First-principles data

## cubic AlAs(110)/tetragonal CuInSe2(110)
r²SCAN+rVV10 results
remark: this method missed its lab check
conduction band lineup (AlAs measured from CuInSe2): 1.07 eV

## LiCuIn2Te2Se2 (Fmm2, orthorhombic)
PBE0-1/3 results
calculated energy gap: 2.17 eV

## Ba2SiO2S2 (P21/m, monoclinic), at T = 300 K
r2SCAN meta-GGA results
50% thermal conductivity accumulation frequency: 39 cm⁻¹
90% thermal conductivity accumulation frequency: 114 cm⁻¹

## Sr6CdHf(BO3)6 (R-3, rhombohedral)
r2SCAN meta-GGA results
magnitude of e²qQ/h at the B site: 2.63 MHz
highest NQR transition frequency for B: 1.34 MHz

## α-MnMoO4 (C2/m, monoclinic)
r²SCAN+U results
max. atomic-sphere spin moment ms: 4.16 μ_B

## Ga6AlAs7 (R3, rhombohedral), neutral arsenic vacancy (site 3 of 3), 42-atom supercell
r2SCAN meta-GGA results
remark: doubtful
total spin moment per cell: 0.500 μ_B
maximum atom-resolved spin moment: 0.071 μ_B

## CaAgGa2Si (Imm2, orthorhombic)
PET-OMat-S (machine-learned potential) results
lowest ω_opt(Γ) (< 0 if imaginary): 47.42 cm⁻¹

## W4S9 (R3m, rhombohedral)
r²SCAN+D4 results
bulk modulus K: 41 GPa

## NaMg3CdP3 (Pmm2)
DFT (PBEsol) results
remark: without LO-TO splitting
maximum zone-center phonon frequency (no LO-TO splitting): 354 cm⁻¹

## orthorhombic CaTiO3 (Pnma, orthorhombic), titanium self-interstitial
r²SCAN with HSE06 band edges results
remark: further charges may be stable; By its imaginary polar vibration the perfect crystal would distort at 0 K, and these numbers are for the undistorted form
number of singly occupied orbitals in the +4 charge state: 0.00
number of singly occupied orbitals in the +3 charge state: 1

## CsRb2PuBr6 (P21/c, monoclinic)
r²SCAN+U results
formation energy relative to the convex hull: 24 meV per atom
density: 4.02 g/cm³

## KAs4O6Cl (P6/mmm, hexagonal)
r2SCAN meta-GGA results
remark: without LO-TO splitting
maximum zone-center phonon frequency (no LO-TO splitting): 824 cm⁻¹

## Mg3Pt4B3 (I-43d)
r2SCAN meta-GGA results
Pt–B nearest-neighbor distance: 2.22 Å
Mg–B nearest-neighbor distance: 2.45 Å

## Sr3PtZn (P21/m)
r2SCAN meta-GGA results
remark: metallic, and in good metals electrons carry most of the heat
Pugh's ratio B/G: 2.16
longitudinal sound velocity: 2.76 km s⁻¹
transverse sound velocity: 1.48 km s⁻¹
average elastic wave velocity vm: 1.65 km s⁻¹
Debye temperature: 151 K
κ_min: 0.30 W m⁻¹ K⁻¹

## KAgIrF6 (P312)
r2SCAN meta-GGA results
formation energy: -1.93 eV/atom

## K2Sn2S5 (C2/c, monoclinic)
DFT (PBE) results
lattice constant a: 11.261 Å
unit-cell parameter b: 8.012 Å
lattice constant c: 11.719 Å
β: 108.10 deg

## Tl2NaInF6 (I4/m, tetragonal)
TASK results
remark: doubtful
direction-averaged hole mass mh (harmonic mean): 2.938 m_0

## CsBa2Cr2F11 (I4/mmm)
r²SCAN+U results
site magnetic moment (max.): 2.39 μ_B
magnetic polarization J: 0.00 T
E(lowest non-FM order) − E(FM): -10 meV per magnetic atom

## RuRh4Pt4 (I4/mmm, tetragonal)
r2SCAN meta-GGA results
average volume per atom: 14.4 Å³ per atom

## Pa8ZrS17 (C2/m, monoclinic)
r2SCAN meta-GGA results
formation energy: -1.92 eV/atom

## TaMoSi (Ima2), (010) surface, 6.0 Å film
HSE06 hybrid DFT results
N(E) within ~0.2 eV of EF: 0.450 states/eV per atom

## Ba2SrSnO (Imma)
r²SCAN+rVV10 results
Ba 5p electron count per atom (filled states): 5.9
occupied Ba 5p band centre relative to EF: -14.01 eV
Sn 5s electron count per atom (filled states): 1.7
occupied Sn 5s band centre relative to EF: -6.59 eV
Sn 5p electron count per atom (filled states): 4.3
occupied Sn 5p band centre relative to EF: -1.24 eV

## Zr2MnIr (P4/mmm, tetragonal)
r2SCAN meta-GGA results
magnetization M: 0.00 μB/atom

## MgFe4Sn6 (I-42m, tetragonal)
r2SCAN meta-GGA results
shear modulus G: 41.1 GPa
Young's modulus: 104 GPa
Poisson's ratio σ: 0.26
density: 7.31 g/cm³
bulk modulus (K): 72.2 GPa
universal anisotropy: 0.19